First-principles data

zinc blende AlAs, ruthenium diffusing interstitially, neutral, unpaired electrons: 2; RPA+ on r2SCAN's orbitals; E_mig for diffusion in three dimensions: 1.40 eV
wurtzite ZnO, bromine diffusing interstitially, +1 charge state; RPA+ on HSE06's orbitals (remark: In r2SCAN a form with the displaced host atom further from the guest, or the host further rearranged, lies up to 0.2 eV below the lowest compact form; this method missed its lab check); hopping barrier within the (0 0 1) plane: 0.62 eV
ZnS (F-43m), Al migration by the interstitial mechanism, zinc-blende, charge +1; HSE; barrier to long-range migration in three dimensions: 0.77 eV
monoclinic HfO2, potassium diffusing interstitially, +1 charge state; r²SCAN; migration barrier along [0 1 0]: 2.23 eV; Em in the (-1 0 2) plane (upper bound): 2.41 eV; migration barrier ΔEm in all three dimensions (upper limit): 2.74 eV
zinc blende BAs, boron-vacancy-assisted migration of boron-site aluminum, -3 charge state; r²SCAN (remark: The r2SCAN search in 216 sites also met a path whose top is at only about 3.4 eV); barrier to long-range migration in three dimensions: 3.68 eV; highest transition-state energy among solute hops: 1.14 eV
CdZn4Se5 (I-4m2), Zn migration by the vacancy mechanism, charge: 2, path: the easiest; HSE06 on a learned potential's paths; diffusion barrier: 1.19 eV
GeO2, Al migration by the vacancy mechanism, rutile, on Ge's site, paired with a vacancy of Ge, charge -5; RPA+ on HSE06's orbitals (remark: The guest and the vacancy have formal charges of one sign, so they may repel, and be kept together only by the definition; this method missed its lab check); migration barrier along [1 -1 0]: 2.69 eV
ordered Ba0.25Sr0.75TiO3 (I4mm), oxygen vacancy (V_O) diffusion, ion charge: -2, path: the easiest; r2SCAN on a learned potential's paths; diffusion barrier: 0.51 eV
Si3N4, Ga migration by the interstitial mechanism, β-phase, charge +1; r²SCAN (remark: this method missed its lab check); migration barrier along [0 0 1]: 0.03 eV
fluorite-type CaF2, aluminum diffusing interstitially, +1 charge state; HSE; barrier to long-range migration in three dimensions: 1.04 eV
α-quartz SiO2, chromium diffusing interstitially, neutral, unpaired electrons: 4; r²SCAN (remark: this method missed its lab check); migration barrier along [0 0 1]: 0.98 eV
ordered zinc blende In0.5Ga0.5As, hydrogen diffusing interstitially, +1 charge state; r²SCAN; migration barrier along [0 1 0]: 0.65 eV; Em in the (0 0 1) plane (upper bound): 0.69 eV; migration barrier ΔEm in all three dimensions (upper limit): 0.91 eV
diamond-cubic C, zinc diffusing interstitially, +2 charge state; r²SCAN; barrier to long-range migration in three dimensions: 0.65 eV
β-Ga2O3, tin diffusing interstitially, +4 charge state; r²SCAN (remark: r2SCAN's barrier changed by +0.36 eV from the smaller supercell to the larger, so it may not be converged in the cell's size; In r2SCAN a form with the displaced host atom further from the guest, or the host further rearranged, lies up to 0.5 eV below the lowest compact form); migration barrier along [0 0 1]: 1.11 eV; Em in the (1 0 0) plane (upper bound): 2.13 eV; migration barrier ΔEm in all three dimensions (upper limit): 2.27 eV
zinc blende GaP, silicon diffusing interstitially, neutral; HSE; barrier to long-range migration in three dimensions: 0.92 eV
AlB2-type YB2 (P6/mmm), boron vacancy (V_B) diffusion, path: the easiest; r2SCAN on a learned potential's paths; diffusion barrier: 2.58 eV
zinc blende ZnTe, tin diffusing interstitially, neutral; r²SCAN (remark: this method missed its lab check); E_mig for diffusion in three dimensions: 0.35 eV
bulk 2H-WSe2, carbon diffusing interstitially, neutral; HSE; barrier to migration along the (0 0 1) plane: 1.82 eV
garnet Y3Al5O12, palladium diffusing interstitially, neutral; r²SCAN; barrier to long-range migration in three dimensions: 0.36 eV
rock salt MgO, beryllium diffusing interstitially, +2 charge state; r²SCAN; barrier to long-range migration in three dimensions: 2.28 eV
zinc blende InP, germanium diffusing interstitially, +2 charge state; r²SCAN; barrier to long-range migration in three dimensions: 1.29 eV
epsilon-Cu3Sn (Cmcm), copper vacancy (V_Cu) diffusion, path: the easiest; r2SCAN on a learned potential's paths; diffusion barrier: 0.48 eV
corundum Al2O3, magnesium diffusing interstitially, +2 charge state; r²SCAN; barrier to long-range migration in three dimensions: 2.67 eV
hexagonal La2O3, lanthanum-vacancy-assisted migration of lanthanum-site germanium, -2 charge state; r²SCAN (remark: The lowest form's or the saddle's largest moves, in the smaller cell and then in HSE06, add up to over 0.8 Å, so HSE06's value is less sure); barrier to migration along the (0 0 1) plane: 2.04 eV; highest transition-state energy among solute hops: 2.04 eV; migration barrier ΔEm in all three dimensions (upper limit): 3.08 eV